{"formula": "Cu2GaAl2(01-11) surface", "sg": "P-3m1", "xc": "DFT (r2SCAN)", "surface energy σ [J/m2]": 1.00}
{"formula": "LiAsF6(112) surface", "sg": "P42/m", "xc": "r2SCAN+rVV10", "surface energy σ [J/m2]": 0.23}
{"formula": "TiCuAl3", "sg": "P3m1", "case": "(11-20) surface, 4.2 Å film", "xc": "DFT (PBEsol)", "surface energy σ [J/m2]": 1.41}
{"formula": "PtSeTe(10-10) surface", "sg": "P-3m1", "case": "6.8 Å thick film", "xc": "PET-OMAD-S (machine-learned potential)", "surface energy σ [J/m2]": 0.53}
{"formula": "Zr3Nb2Ga4(11-22) surface", "sg": "P63/mcm", "xc": "DFT (r2SCAN)", "surface energy σ [J/m2]": 1.89}
{"formula": "Sr2Ir", "sg": "I4/mcm", "case": "(110) surface", "xc": "DFT (PBE)", "remark": "perhaps lowered by a distortion", "surface energy σ [J/m2]": 0.42}
{"formula": "YAg2(100) surface", "sg": "I4/mmm", "case": "7.3 Å thick film", "xc": "PET-OMat-S (machine-learned potential)", "surface energy σ [J/m2]": 1.18}
{"formula": "BaNb2O3N(010) surface", "sg": "Pmm2", "xc": "DFT (r2SCAN)", "surface energy σ [J/m2]": 0.94}
{"formula": "Mo2Co2NiSi4(11-20) surface", "sg": "P3m1", "case": "5.6 Å thick film", "xc": "PET-OMat-S (machine-learned potential)", "surface energy σ [J/m2]": 1.70}
{"formula": "NaLa8H8S6", "sg": "R-3m", "case": "(0001) surface, another cut", "xc": "DFT (r2SCAN)", "surface energy σ [J/m2]": 0.84}
{"formula": "InScO3(001) surface", "sg": "C2/m", "case": "6.6 Å thick film", "xc": "PET-OMat-S (machine-learned potential)", "surface energy σ [J/m2]": 0.66}
{"formula": "NiB", "sg": "Cmcm", "case": "(110) surface, no spin", "xc": "DFT (r2SCAN)", "surface energy σ [J/m2]": 2.05}
{"formula": "rutile WO2", "sg": "P42/mnm", "case": "(100) surface, 15.0 Å film", "xc": "AM05", "surface energy σ [J/m2]": 1.63}